Computed values

Formula; Space group; System; Functional; Remark; Result
Au₂PdY; Pmmn; -; r2SCAN; -; "elongation of the equilibrium shape 1.02; flatness of the equilibrium shape 1.1; share of the equilibrium shape on its main form of face 30 %; mean surface energy of the equilibrium shape 1.17 J/m²; formation energy of a 5 nm particle -0.637 eV per atom; sphericity of the equilibrium shape 0.93"
BaBiO₆Pt; P3̄1m; -; PBEsol; doubtful: the average over energy may be far from the value at the Fermi level itself, and can even change the other way; density of states within about 0.4 eV of the Fermi level 0.344 states/eV per atom
α-quartz SiO2; P3221; As on Si's site; r2SCAN; -; transition level above valence band (+1/-1) 3.46 eV
Hf₃SSe₉Zr₂; Cm; ultrathin sheet, 2 layers; rVV10; -; surface ionization energy 5.72 eV
ZrMo₂O₈ (zirconium(IV) molybdate); C2/m; Nb-for-Mo substitution; HSE06; -; "transition level above valence band (+3/+2) 0.65 eV; transition level below conduction band (+3/+2) 3.78 eV"
tetragonal TaO₂(101) deposited on cubic Xe(111); -; -; r2SCAN+rVV10; -; shortest distance across 3.26 Å
Sr6MnO8; Fm-3m; -; HSE06; -; theoretical band gap 3.35 eV
CeMg₂Si₂; P4/mmm; -; r2SCAN; -; theoretical band gap 0.00 eV
ZnScCrS4; Imma; -; r2SCAN; -; "electron density of states mass 0.51 m_e; effective density of conduction states at 300 K 9e+18 per cm³; distance to the next conduction band of its spin 0.25 eV; hole mass 1.1 m_e; hole density of states mass 3.0 m_e; effective density of valence states at 300 K 1.3e+20 per cm³"
F₄Na₂Sn; C2/c; -; r2SCAN; -; "energy above hull 63 meV/atom; cohesive energy 3.96 eV/atom; density 3.75 g/cm³; formation energy with spin-orbit coupling -2.681 eV/atom"
AlN₃Sr₃; P2₁/c; -; r2SCAN; -; "hole mass (normal to the bc plane) 1.9 m_e; hole mass (along b) 3.8 m_e; hole mass (along c) 5.7 m_e"
a-Ge₀.₂₈Te₀.₆Se₀.₁₂; -; -; r2SCAN+rVV10; a learned potential made the glass; density 5.22 g/cm³